Task: estimate the r2SCAN+rVV10 result for AgTa2Te4 [C2/m] (no spin).
Answer: mass density 8.93 g/cc, E_coh 4.60 eV/atom and Fermi-level density of states 0.313 per eV per atom

Q: What does PBEsol give for ScInAl₄N₆ [Cm]?
A: The mass density is 4.106 g/cc, the average nearest-neighbor distance is 1.923 angstrom, the cell parameter a is 11.87 angstrom, the lattice parameter b is 3.232 angstrom, the unit-cell edge length c is 7.667 angstrom and the angle β between the conventional lattice vectors a and c is 104.7 degrees.

Q: What does r²SCAN give for MnCo₂As [I4̄]?
A: The mass density is 8.07 g/cc, the energy relative to competing phases is 181 meV atom⁻¹, the E_coh is 3.96 eV/atom and the Fermi-level density of states is 0.44 per eV per atom.

Task: estimate the r2SCAN+rVV10 result for (GeO₂)₀.₈₅₁(Bi₂O₃)₀.₁₁₅(Al₂O₃)₀.₀₃₄ glass (remark: a learned potential made the glass).
Answer: ρ 4.77 g/cc

Task: estimate the r2SCAN+rVV10 result for (HfO₂)₀.₆₈₄(Nb₂O₅)₀.₁₅₁(Al₂O₃)₀.₀₉₂(La₂O₃)₀.₀₇₂ glass (remark: a learned potential made the glass).
Answer: ρ 7.15 g/cc

Task: estimate the r²SCAN result for Mg4Pt5Sb4 [R3m].
Answer: mass density 10.1 g/cc

Task: estimate the r²SCAN result for SrGa₂Al₂ [P4/nmm].
Answer: mass density 4.40 g/cc

Q: What does r2SCAN+U give for Ni2Ga2O5 [P2221]?
A: The mass density is 6.26 g/cc and the energy relative to competing phases is 21 meV atom⁻¹.

Q: What does r²SCAN give for CdZnSi₂As₄ [I4̄2m]?
A: The mass density is 4.88 g/cc, the energy relative to competing phases is 79 meV atom⁻¹ and the E_coh is 3.07 eV/atom.

Task: estimate the r2SCAN+rVV10 result for (ZnO)₀.₇₀₈(Al₂O₃)₀.₁₂₄(WO₃)₀.₁₁₂(MgO)₀.₀₅₆ glass (remark: a learned potential made the glass).
Answer: ρ 5.237 g/cc, Young's modulus E 93.301 GPa, average coordination number of the cations 4.420, avg. bond length 1.932 angstrom and energy of formation ΔEf -2.132 eV/atom

Task: estimate the PBEsol result for AmI3 [P63/m].
Answer: mass density 7.166 g/cc, average nearest-neighbor distance 3.165 angstrom, cell parameter a 8.785 angstrom, unit-cell edge length c 4.325 angstrom and mean I-site bond distance (CN = 11) 3.677 angstrom
Experiment gives AmI3 (PuBr3 type, Cmcm) a density of 6.95 g/cm³.

Task: estimate the r²SCAN result for SrCu₄O₃ [C2/m].
Answer: mass density 5.32 g/cc, energy relative to competing phases 89 meV atom⁻¹ and E_coh 4.31 eV/atom

Q: What does r²SCAN give for Na₅InO₄ [Pmmn]?
A: The mass density is 3.21 g/cc and the E_coh is 3.48 eV/atom.

Task: estimate the r2SCAN+rVV10 result for amorphous As31Se69 (remark: a learned potential made the glass).
Answer: ρ 4.39 g/cc

Task: estimate the r²SCAN result for glassy Co₅₅Ga₁₇B₁₀P₁₈ (at.%) (remark: a learned potential made the glass).
Answer: ρ 7.578 g/cc, average coordination number Z 11.145, avg. bond length 2.461 angstrom and energy of formation ΔEf -0.146 eV/atom

Task: estimate the r2SCAN+U result for Ni₃MoO₆ [C2/m].
Answer: mass density 5.51 g/cc and energy relative to competing phases 81 meV atom⁻¹

Task: estimate the r2SCAN+rVV10 result for Ge₅As₂₁Te₇₄ glass (at.%) (remark: a learned potential made the glass).
Answer: ρ 5.484 g/cc, Young's modulus E 19.162 GPa, average coordination number Z 2.453, avg. bond length 2.714 angstrom and energy of formation ΔEf 0.109 eV/atom

Q: What does r²SCAN give for Ba₂GaNbO₆ [Fm3̄m]?
A: The mass density is 6.75 g/cc, the energy relative to competing phases is -5 meV atom⁻¹ and the E_coh is 5.98 eV/atom.

Q: What does r2SCAN+rVV10 give for BiSi₂O₄ [P222₁]?
A: The mass density is 4.58 g/cc, the energy relative to competing phases is 52 meV atom⁻¹, the E_coh is 5.93 eV/atom and the Fermi-level density of states is 0.00 per eV per atom.

Q: What does r2SCAN+rVV10 give for KBa₂Cr₄P₄ [I4mm]?
A: The mass density is 4.00 g/cc, the E_coh is 3.86 eV/atom and the Fermi-level density of states is 0.558 per eV per atom.

Q: What does r2SCAN+rVV10 give for MgNi₂Bi [P3]?
A: The mass density is 8.40 g/cc, the energy relative to competing phases is 75 meV atom⁻¹, the E_coh is 3.63 eV/atom and the Fermi-level density of states is 0.60 per eV per atom.

Task: estimate the r2SCAN+rVV10 result for (Nb₂O₅)₀.₅₄₅(Ta₂O₅)₀.₁₀₇(ZnO)₀.₁₃₂(TeO₂)₀.₂₁₅ glass (remark: a learned potential made the glass).
Answer: ρ 4.968 g/cc, Young's modulus E 72.505 GPa, average coordination number of the cations 5.368, avg. bond length 1.964 angstrom and energy of formation ΔEf -2.603 eV/atom

Task: estimate the r²SCAN result for YTi2N3 [I4/mmm].
Answer: mass density 5.55 g/cc, energy relative to competing phases 214 meV atom⁻¹ and Fermi-level density of states 0.42 per eV per atom

Q: What does r²SCAN give for LaPrSn₆ [Amm2]?
A: The mass density is 7.07 g/cc, the energy relative to competing phases is -5 meV atom⁻¹ and the Fermi-level density of states is 0.36 per eV per atom.